Simulation summary

According to r²SCAN+rVV10, ZrBiRb₃O₆ (C2, monoclinic) has a magnetic moment of 0.00 μB per formula unit.
According to r²SCAN+U, triclinic TiNaSi₂O₆ has a magnetic moment per formula unit of 0.00 μB.